First-principles data

crystal, space group, functional, remark, result
Hf3VIn2C2, No. 156, DFT-r2SCAN, -, average Bader volume of Hf 14.0 Å^3; average Bader volume of V 11.0 Å^3; average Bader volume of In 26.5 Å^3; average Bader volume of C 13.6 Å^3
CaMgAu2, No. 166, DFT-PBEsol, -, volume per atom 21.2 Å³ per atom
MgZr6Al, No. 123, DFT-r2SCAN, -, K_0 91 GPa
Mg5Ge3, No. 140, DFT-r2SCAN, -, ε_2^inter(3 eV) 24; ε_2^inter(5 eV) 4.7
ZrAgAu, P21/m, DFT-r2SCAN, -, elastic stiffness C46 20.3 GPa
La2Au2SnSi, No. 156, DFT-r2SCAN, "metallic, and in good metals electrons carry most of the heat", Pugh's ratio B/G 2.21; speed of longitudinal sound waves 3.76 km s⁻¹; transverse elastic wave velocity v_t 2.00 km s⁻¹; average sound velocity 2.23 km s⁻¹; Debye temperature (Θ_D) 227 K; theoretical minimum κ_L 0.50 W/mK
NaSr2AcF8, No. 47, DFT-r2SCAN, -, hole effective mass along [010] 1.4 mₑ
ZnSn5, No. 65, BEEF-vdW, -, volume per atom 27.0 Å³ per atom